{"formula": "CsCl-type CsI", "sg": "Pm-3m", "observed": "standard entropy 125.52 J/(mol K)", "xc": "r²SCAN+rVV10", "phonon contribution to the entropy (T = 50 K) [J/(mol K)]": 34.8, "phonon contribution to the entropy (T = 100 K) [J/(mol K)]": 65.8, "phonon contribution to the entropy (T = 200 K) [J/(mol K)]": 99.2, "phonon contribution to the entropy (T = 298 K) [J/(mol K)]": 119.0, "phonon contribution to the entropy (T = 600 K) [J/(mol K)]": 153.8, "phonon contribution to the entropy (T = 1000 K) [J/(mol K)]": 179.2}
{"formula": "Sr4Sb6O19", "sg": "I23", "xc": "r²SCAN", "phonon contribution to the entropy (T = 50 K) [J/(mol K)]": 44, "phonon contribution to the entropy (T = 100 K) [J/(mol K)]": 151, "phonon contribution to the entropy (T = 200 K) [J/(mol K)]": 374, "phonon contribution to the entropy (T = 298 K) [J/(mol K)]": 568, "phonon contribution to the entropy (T = 600 K) [J/(mol K)]": 998, "phonon contribution to the entropy (T = 1000 K) [J/(mol K)]": 1348}
{"formula": "La5Pt2O12", "sg": "C2/m", "xc": "r²SCAN", "phonon contribution to the entropy (T = 50 K) [J/(mol K)]": 32, "phonon contribution to the entropy (T = 100 K) [J/(mol K)]": 114, "phonon contribution to the entropy (T = 200 K) [J/(mol K)]": 285, "phonon contribution to the entropy (T = 298 K) [J/(mol K)]": 428, "phonon contribution to the entropy (T = 600 K) [J/(mol K)]": 724, "phonon contribution to the entropy (T = 1000 K) [J/(mol K)]": 958}
{"formula": "ordered MgSiAs0.5P1.5", "sg": "C2", "xc": "r²SCAN", "phonon contribution to the entropy (T = 50 K) [J/(mol K)]": 6.4, "phonon contribution to the entropy (T = 100 K) [J/(mol K)]": 24.4, "phonon contribution to the entropy (T = 200 K) [J/(mol K)]": 62.4, "phonon contribution to the entropy (T = 298 K) [J/(mol K)]": 93.2, "phonon contribution to the entropy (T = 600 K) [J/(mol K)]": 156.8, "phonon contribution to the entropy (T = 1000 K) [J/(mol K)]": 206.4}
{"formula": "Sr3Te2Se", "sg": "P-3m1", "xc": "r²SCAN+rVV10", "phonon contribution to the entropy (T = 50 K) [J/(mol K)]": 40.2, "phonon contribution to the entropy (T = 100 K) [J/(mol K)]": 111.0, "phonon contribution to the entropy (T = 200 K) [J/(mol K)]": 204.0, "phonon contribution to the entropy (T = 298 K) [J/(mol K)]": 261.6, "phonon contribution to the entropy (T = 600 K) [J/(mol K)]": 365.4, "phonon contribution to the entropy (T = 1000 K) [J/(mol K)]": 441.6}
{"formula": "MgZrPt2Bi2", "sg": "I-42d", "xc": "r²SCAN", "phonon contribution to the entropy (T = 50 K) [J/(mol K)]": 32.4, "phonon contribution to the entropy (T = 100 K) [J/(mol K)]": 92.4, "phonon contribution to the entropy (T = 200 K) [J/(mol K)]": 180.0, "phonon contribution to the entropy (T = 298 K) [J/(mol K)]": 236.4, "phonon contribution to the entropy (T = 600 K) [J/(mol K)]": 339.0, "phonon contribution to the entropy (T = 1000 K) [J/(mol K)]": 414.6}
{"formula": "Sr2TaN3", "sg": "C2/c", "xc": "r²SCAN", "phonon contribution to the entropy (T = 50 K) [J/(mol K)]": 15.6, "phonon contribution to the entropy (T = 100 K) [J/(mol K)]": 49.8, "phonon contribution to the entropy (T = 200 K) [J/(mol K)]": 110.4, "phonon contribution to the entropy (T = 298 K) [J/(mol K)]": 156.0, "phonon contribution to the entropy (T = 600 K) [J/(mol K)]": 247.8, "phonon contribution to the entropy (T = 1000 K) [J/(mol K)]": 321.6}
{"formula": "Pd2Te3", "sg": "P-3m1", "xc": "r²SCAN+rVV10", "phonon contribution to the entropy (T = 50 K) [J/(mol K)]": 33.5, "phonon contribution to the entropy (T = 100 K) [J/(mol K)]": 90.0, "phonon contribution to the entropy (T = 200 K) [J/(mol K)]": 166.5, "phonon contribution to the entropy (T = 298 K) [J/(mol K)]": 214.5, "phonon contribution to the entropy (T = 600 K) [J/(mol K)]": 300.5, "phonon contribution to the entropy (T = 1000 K) [J/(mol K)]": 364.0}
{"formula": "EuIrAgH6", "sg": "F-43m", "xc": "r²SCAN", "phonon contribution to the entropy (T = 50 K) [J/(mol K)]": 35.1, "phonon contribution to the entropy (T = 100 K) [J/(mol K)]": 76.5, "phonon contribution to the entropy (T = 200 K) [J/(mol K)]": 133.2, "phonon contribution to the entropy (T = 298 K) [J/(mol K)]": 175.5, "phonon contribution to the entropy (T = 600 K) [J/(mol K)]": 274.5, "phonon contribution to the entropy (T = 1000 K) [J/(mol K)]": 366.3}
{"formula": "L12 Zr3Al", "xc": "r²SCAN", "phonon contribution to the entropy (T = 50 K) [J/(mol K)]": 10.0, "phonon contribution to the entropy (T = 100 K) [J/(mol K)]": 40.4, "phonon contribution to the entropy (T = 200 K) [J/(mol K)]": 93.2, "phonon contribution to the entropy (T = 298 K) [J/(mol K)]": 129.6, "phonon contribution to the entropy (T = 600 K) [J/(mol K)]": 197.2, "phonon contribution to the entropy (T = 1000 K) [J/(mol K)]": 247.6}
{"formula": "Mg2MnSnO6", "sg": "R3", "xc": "r²SCAN+U", "phonon contribution to the entropy (T = 50 K) [J/(mol K)]": 4, "phonon contribution to the entropy (T = 100 K) [J/(mol K)]": 22, "phonon contribution to the entropy (T = 200 K) [J/(mol K)]": 85, "phonon contribution to the entropy (T = 298 K) [J/(mol K)]": 148, "phonon contribution to the entropy (T = 600 K) [J/(mol K)]": 294, "phonon contribution to the entropy (T = 1000 K) [J/(mol K)]": 415}
{"formula": "NiB", "sg": "Pnma", "observed": "NiB (Cmcm): standard entropy 30.1 J/(mol K) (298 K)", "xc": "r²SCAN", "phonon contribution to the entropy (T = 50 K) [J/(mol K)]": 1.2, "phonon contribution to the entropy (T = 100 K) [J/(mol K)]": 7.0, "phonon contribution to the entropy (T = 200 K) [J/(mol K)]": 21.8, "phonon contribution to the entropy (T = 298 K) [J/(mol K)]": 35.0, "phonon contribution to the entropy (T = 600 K) [J/(mol K)]": 64.6, "phonon contribution to the entropy (T = 1000 K) [J/(mol K)]": 88.6}
{"formula": "Sr2NbVO6", "sg": "I4/m", "xc": "r²SCAN+U", "phonon contribution to the entropy (T = 50 K) [J/(mol K)]": 14, "phonon contribution to the entropy (T = 100 K) [J/(mol K)]": 55, "phonon contribution to the entropy (T = 200 K) [J/(mol K)]": 142, "phonon contribution to the entropy (T = 298 K) [J/(mol K)]": 214, "phonon contribution to the entropy (T = 600 K) [J/(mol K)]": 367, "phonon contribution to the entropy (T = 1000 K) [J/(mol K)]": 489}
{"formula": "GeIrSe", "sg": "P2_1", "xc": "r²SCAN", "phonon contribution to the entropy (T = 50 K) [J/(mol K)]": 6.0, "phonon contribution to the entropy (T = 100 K) [J/(mol K)]": 25.8, "phonon contribution to the entropy (T = 200 K) [J/(mol K)]": 63.6, "phonon contribution to the entropy (T = 298 K) [J/(mol K)]": 90.6, "phonon contribution to the entropy (T = 600 K) [J/(mol K)]": 140.7, "phonon contribution to the entropy (T = 1000 K) [J/(mol K)]": 178.5}
{"formula": "Sr2CuZn2P3", "sg": "P63/mmc", "xc": "r²SCAN", "phonon contribution to the entropy (T = 50 K) [J/(mol K)]": 23.2, "phonon contribution to the entropy (T = 100 K) [J/(mol K)]": 84.0, "phonon contribution to the entropy (T = 200 K) [J/(mol K)]": 187.2, "phonon contribution to the entropy (T = 298 K) [J/(mol K)]": 259.2, "phonon contribution to the entropy (T = 600 K) [J/(mol K)]": 393.6, "phonon contribution to the entropy (T = 1000 K) [J/(mol K)]": 494.4}
{"formula": "AuRhS2", "sg": "R-3m", "xc": "r²SCAN", "phonon contribution to the entropy (T = 50 K) [J/(mol K)]": 18.8, "phonon contribution to the entropy (T = 100 K) [J/(mol K)]": 42.8, "phonon contribution to the entropy (T = 200 K) [J/(mol K)]": 85.2, "phonon contribution to the entropy (T = 298 K) [J/(mol K)]": 118.0, "phonon contribution to the entropy (T = 600 K) [J/(mol K)]": 182.8, "phonon contribution to the entropy (T = 1000 K) [J/(mol K)]": 232.4}